Calculated properties

crystal  symmetry  theory  remark  magnetic moment [μB per formula unit]
trigonal NbTi2BC2O  P-3m1  r2SCAN  -  0.00
rhombohedral praseodymium bismuth oxide (PrBiO3)  R3c  r2SCAN  4f moments left out  0.00
Co2BiO6  P-31m  r2SCAN  -  1.38
hexagonal hafnium tantalum carbide (HfTaC2)  P63/mmc  r2SCAN  -  0.00
orthorhombic calcium chromium nitride (Ca4CrN4)  Pnma  r2SCAN  -  0.00
monoclinic silver lead iodide (AgPb7I16)  C2/m  rev-vdW-DF2  the magnetic order is undecided  0.98
monoclinic CsTaP2O8  P21/m  r2SCAN  -  0.00
YNiGa  Pnma  r2SCAN  -  0.00